Compound & Space group & System & Theory & Remark & Result & experimental value \\
\hline
Ba2PbWO6 & R-3 & - & HSE06 & - & net magnetic moment μ 0.00 Bohr magnetons per atom & - \\
CuMn & Pnma, No. 62 & - & r2SCAN & - & cell volume per atom 12.9 A^3/atom & - \\
CsInPb2Se6 & P1, No. 1 & - & HSEsol & - & calculated minimum direct energy gap 1.38 eV; ρ 5.78 g/cc & - \\
AuGaS2 & P3m1 & on the lattice of AuInS2 & PBEsol & - & calculated VBM–CBM gap 0.00 eV & - \\
Mn2O4Si & I-42d, No. 122 & transition: Néel & r2SCAN linear response & - & Weiss constant θ from linear-response J_ij -405 K & Mn2O4Si (orthorhombic, Pnma): Curie-Weiss temperature -163 K \\
half-Heusler NiSnZr & F-43m, No. 216 & - & PW91 & - & lowest zone-center optical phonon frequency (negative if imaginary) 189.5 cm^-1 & - \\
Ag2S & Pn-3m, No. 224 & - & HSE06@PBE & - & calculated VBM–CBM gap 2.66 eV & Ag2S (P21/c): band gap 1.0 eV (300 K) \\
BaMgSi & Pnma & - & r2SCAN+rVV10 & - & ρ 3.83 g/cc; E_hull (compound itself excluded from the hull) 49 meV/atom; cohesive energy (E_coh) 3.40 eV per atom & BaMgSi (anti-PbFCl type, P4/nmm): density 3.81 g/cm³ (directly measured density) \\
MnSe & R-3m, No. 166 & - & HSEsol & - & calculated VBM–CBM gap 2.14 eV & MnSe (NaCl type, Fm-3m): band gap 2.5 eV \\
NaCl-type LaSb & - & - & r2SCAN & - & formation energy -1.53 eV per atom & formation enthalpy -70.8 kcal/mol (NaCl type) \\
Cd2Ni4Tb3 & Amm2, No. 38 & - & r2SCAN & - & ρ 9.32 g/cc; E_hull (compound itself excluded from the hull) 75 meV/atom; density of states at the Fermi energy 0.67 per eV per atom & - \\
AuInPb & F-43m, No. 216 & - & r2SCAN & - & calculated VBM–CBM gap 0.00 eV & - \\
Mg2Si & Fm-3m, No. 225 & -2.25% uniaxial strain along [110] & PBEsol on HSE06 bands + spin-orbit coupling & doubtful & average hole mobility perpendicular to the stress at room temperature 130.1 cm² V⁻¹ s⁻¹ & unstrained Mg2Si (antifluorite, Fm-3m): hole mobility 70 cm²/(V s) (298 K) \\
MgO & Fm-3m & at 10 GPa & r2SCAN & - & mean high-frequency relative permittivity 2.956; long-wavelength index of refraction (isotropic average) 1.719; birefringence (n_e − n_o) 0.000 & MgO (Fm-3m) at ambient pressure: electronic permittivity 2.95 (table mostly at 300 K), refractive index 1.74 (at 589 nm) \\
AgAlIrTi & F-43m, No. 216 & - & PBEsol & - & cell volume per atom 15.0 A^3/atom & - \\
SiC (polytype 4H, dopant Al, dopant concentration 10^17.5/cm³, growth temp. 1500 °C, anion share 1) & - & - & r2SCAN & - & common logarithm of the number of holes per cubic centimeter 17.09; acceptor ionization energy 0.160 eV; chemical potential excess over saturation -1.48 eV & - \\